Calculated properties

* In3AsSe2S in R3m: r²SCAN+rVV10 magnetic moment 0.0 μB/atom
* TlAlTi2O6 in Cmcm: r²SCAN+rVV10 density 5.29 g/cm³, energy above competing phases 23 meV/atom, cohesive energy 6.28 eV/atom